Simulation summary

[BEEF-vdW] orthorhombic NiAgCu₁₂Ge₂ (Imm2, no. 44) (remark: doubtful: it includes the strain energy of another functional's geometry): E_mix (ref. AgCu₆Ge and NiCu₆Ge, both P6̄m2) = 0.231 meV per atom